Calculations on ZrMoGe (Pnma) with DFT-r2SCAN yield a ΔH_f of -0.6 eV per atom.

With DFT-r2SCAN, we obtain for UFe4C4 (I4/m) a net magnetization of 0.6 μ_B/atom.

With r2SCAN+rVV10, we obtain for Co5PdTe12 (C2/m) an electronic DOS at the Fermi energy of 0.42 per eV per atom.

Calculations on La8RuIr2Pt (P2/m) with DFT-r2SCAN yield a N(E_F) including spin-orbit coupling of 0.82 per eV per atom and a SOC-corrected cohesive energy of 5.18 eV per atom.

Calculations on Sc6IrGe2 (P-62m) with DFT-r2SCAN yield a main component V_zz of the EFG tensor at Ge of 2.84 ×10²¹ V/m², an EFG asymmetry (Ge) of 0.00, a magnitude of C_Q(Ge) of 13.5 MHz and a Ge NQR frequency ν_NQR (highest line) of 2.24 MHz.

With r2SCAN+U, we obtain for BaMn(CO3)2 (R-3) an oxygen 2p occupation number per atom of 4.9 and an occupied O 2p band center relative to the valence band maximum of -4.08 eV.

With HSE06+SOC, we obtain for p-type carriers in IrGa3 (P42/mnm) a Seebeck coefficient α for a doping density of 1e+18/cm³ at 600 K of 31 uV/K, a Seebeck coefficient α for a doping density of 1e+19/cm³ at 600 K of 45 uV/K, a Seebeck coefficient α for a doping density of 1e+20/cm³ at 600 K of 138 uV/K and a Seebeck coefficient α for a doping density of 1e+21/cm³ at 600 K of 115 uV/K.

Calculations on SiC (P3m1) (-1.5% biaxial strain in the (11-20) plane) with BEEF-vdW yield a theoretical minimum vertical band gap of 3.011 eV. In the lab, unstrained SiC (3C, F-43m) shows a smallest direct gap of 6.0 eV (298 K).

Calculations on a cubic Al(111)/orthorhombic Ca2Sn(100) stack with r2SCAN+rVV10 yield a minimum interfacial distance of 2.81 Å and an interface dipole potential of 1.70 eV.

With DFT-r2SCAN, we obtain for Ba3SrPt3 (R-3) a barium 5p occupation number per atom of 6.0, a barium 5p band centre (filled states only, Fermi level at zero) of -13.86 eV, a platinum 5d occupation number per atom of 9.5 and a platinum 5d band centre (filled states only, Fermi level at zero) of -2.60 eV.

Calculations on W on N's site in ScWN3 (P21/m) (site 2e at 0.78 0.25 0.76, in equilibrium with the phases into which the crystal would decompose) with r2SCAN with HSE06 band edges (remark: further charges may be stable) yield a formation energy at the VBM for charge state +1 of 4.89 eV.

Calculations on Ba6Mg11F34 (P-1) (at 600 K) with DFT-r2SCAN yield a median MFP of heat-carrying phonons of 9.7 nm, a median group velocity of heat-carrying phonons of 2.6 km/s and a κ-weighted median phonon relaxation time of 3.2 ps.

With r2SCAN+rVV10, we obtain for Pm-3m YZn(111) on R-3m Bi2Te3(0001) a minimum interfacial distance of 3.03 Å.

Calculations on CsNi(CN)2Cl (I4/mmm) with DFT-r2SCAN yield a main component V_zz of the EFG tensor at N of -5.77 ×10²¹ V/m², an EFG asymmetry (N) of 0.18, a magnitude of C_Q(N) of 2.85 MHz, a N NQR frequency ν_NQR (highest line) of 2.27 MHz, a main component V_zz of the EFG tensor at Cl of 8.83 ×10²¹ V/m² and an EFG asymmetry (Cl) of 0.00.

With r2SCAN+rVV10, we obtain for Sr3YbI8 (Cm) an ytterbium 5d occupation number per atom of 1.5, an ytterbium 4f occupation number per atom of 14, an occupied Yb 4f band center relative to the valence band maximum of -0.01 eV, an iodine 5p occupation number per atom of 5.6 and an occupied I 5p band center relative to the valence band maximum of -4.25 eV.

With DFT-HSE06, we obtain for ScAl3N4 (Cm) a theoretical E_gap of 5.0 eV.

With r2SCAN+SOC, we obtain for n-type conduction in Cs2NaTlF6 (Fm-3m) a Seebeck coefficient α for a doping density of 1e+18/cm³ at 600 K of -554 uV/K, a Seebeck coefficient α for a doping density of 1e+19/cm³ at 600 K of -358 uV/K, a Seebeck coefficient α for a doping density of 1e+20/cm³ at 600 K of -173 uV/K and a Seebeck coefficient α for a doping density of 1e+21/cm³ at 600 K of -49 uV/K.

With DFT-r2SCAN, we obtain for CdSiN2 (Pna21) a hole mass parallel to the c-axis of 0.55 m_0, a hole effective mass along b of 1.8 m_0 and a m_h* along a of 2.5 m_0.

With DFT-r2SCAN, we obtain for Ca2Ga3Si (Cm) an imaginary part of the dielectric constant due to interband transitions at 0.5 eV of 45, an imaginary part of the dielectric constant due to interband transitions at 0.75 eV of 35, an imaginary part of the dielectric constant due to interband transitions at 1 eV of 23, an imaginary part of the dielectric constant due to interband transitions at 1.25 eV of 24, an imaginary part of the dielectric constant due to interband transitions at 1.5 eV of 25 and an imaginary part of the dielectric constant due to interband transitions at 2 eV of 18.

With DFT-HSE06, we obtain for W4BC (P2/c) (1 + 1 superlattice) a theoretical E_gap of 0.0 eV.

Calculations on Ta9Re2Si16 (C2) (middle pair) with DFT-r2SCAN yield a lattice parameter along the a axis of 14.18 Å, a b lattice parameter of 8.274 Å, a cell parameter along the c axis of 8.250 Å and a minimum distance between the two rhenium atoms of 2.869 Å.

With DFT-r2SCAN, we obtain for a neutral Sr vacancy (VSr) in SrAgTeF (P4/nmm) (Sr-rich) a formation energy E_f of 5.3 eV.

With revPBE, we obtain for cubic Y2O3 (Ia-3) a K_0 of 131 GPa. Measurements on Y2O3 (Ia-3) find a bulk modulus of 145 GPa.

Calculations on SrTa2S6 (C2/m) with r2SCAN+SOC yield a spin splitting of the valence band of 0.00 meV, a valence-band linear Rashba/Dresselhaus spin-splitting coefficient of 0.00 eV Å, a spin-splitting energy ΔE (CB) of 0.00 meV and a SOC-induced spin-splitting parameter α (conduction band) of 0.00 eV Å.

With DFT-r2SCAN, we obtain for Sc4AlN2S (P-6m2) an elastic tensor component C11 of 249 GPa, an elastic tensor component C12 of 65.9 GPa, an elastic tensor component C13 of 64.9 GPa, an elastic tensor component C33 of 251 GPa and an elastic tensor component C44 of 94.3 GPa.

With HSE06+D3, we obtain for Tm2CdS4 thiospinel (remark: 4f levels left out) a theoretical smallest valence-to-conduction band separation at the same k-point of 2.10 eV. In the lab, it shows an optical gap of 2.4 eV (spinel, approximate, optical absorption).

Calculations on p-type carriers in MgGeF6 (R-3) with r2SCAN+SOC (remark: The holes are so heavy that they may hop rather than move in bands, which the calculation assumes) yield a Seebeck coefficient α for a doping density of 1e+18/cm³ at 600 K of 919 uV/K, a Seebeck coefficient α for a doping density of 1e+19/cm³ at 600 K of 721 uV/K, a Seebeck coefficient α for a doping density of 1e+20/cm³ at 600 K of 522 uV/K and a Seebeck coefficient α for a doping density of 1e+21/cm³ at 600 K of 324 uV/K.

Calculations on HfTe2 (P63mc) with r2SCAN+rVV10 yield a hafnium 5d occupation number per atom of 2.8, a tellurium 5s occupation number per atom of 1.8, a tellurium 5s band centre (filled states only, Fermi level at zero) of -11.33 eV, a tellurium 5p occupation number per atom of 4.4 and a tellurium 5p band centre (filled states only, Fermi level at zero) of -2.90 eV.

Calculations on p-type carriers in Bi(HSeO3)(SeO3) (Cc) with r2SCAN+SOC yield a Seebeck coefficient α for a doping density of 1e+18/cm³ at 300 K of 714 uV/K, a Seebeck coefficient α for a doping density of 1e+19/cm³ at 300 K of 516 uV/K, a Seebeck coefficient α for a doping density of 1e+20/cm³ at 300 K of 318 uV/K and a Seebeck coefficient α for a doping density of 1e+21/cm³ at 300 K of 128 uV/K.

Calculations on CaV2O6 (C2/c) with DFT-r2SCAN yield a theoretical E_gap of 3.5 eV.

Calculations on KNaNp2Br8 (P-1) with DFT-HSE06 yield a theoretical E_gap of 3.2 eV.

Calculations on LiCo3Ga4 (Im-3m) with r2SCAN+rVV10 yield a theoretical E_gap of 0.0 eV.